[revTPSS] ErPt3 (space group Pm-3m): unit cell volume (4 atoms) = 65.88 Å³, volume per atom = 16.47 Å³
[DFT (r2SCAN)] AuSbS₂ (space group P3₁21): unit cell volume = 289.6 Å³, number of atoms in the cell = 12, volume per atom = 24.13 Å³
[HSE06+D3] MgAt₂ (space group P-3m1): unit cell volume (Z = 1) = 114.3 Å³
[PET-OMat-S (machine-learned potential)] NaCl-type plutonium monobismuthide (remark: not the ground state): unit cell volume (8 atoms) = 265.4 Å³
[DFT (r2SCAN)] SrOs4As12 (space group Im-3): unit cell volume (34 atoms) = 632.4 Å³
[PET-OMat-S (machine-learned potential)] Ba₂CoAl (space group R3m): unit cell volume (hexagonal axes, Z = 3) = 423.6 Å³, volume per atom = 35.30 Å³
[r2SCAN+rVV10] NaLiTe (space group F-43m): unit cell volume (12 atoms) = 330.7 Å³
[HISS+SOC] BaMgAg2Al2 (space group P-3m1): unit cell volume (6 atoms) = 146.3 Å³, volume per atom = 24.38 Å³
[PET-MAD-S 1.6 (machine-learned potential)] Ir₃InAl₂ (space group P4/mmm): unit cell volume (6 atoms) = 87.56 Å³, volume per atom = 14.59 Å³
[DFT (PBEsol)] NiPt (space group R-3m): unit cell volume (hexagonal axes) = 78.02 Å³, number of formula units Z = 3, volume per atom = 13.00 Å³
[DFT (r2SCAN)] Fe₃O₅ (space group Cmcm): unit cell volume (Z = 4) = 352.3 Å³, volume per atom = 11.01 Å³
[DFT (r2SCAN)] TaW2N5 (space group P31m): unit cell volume (24 atoms) = 254.4 Å³, volume per atom = 10.60 Å³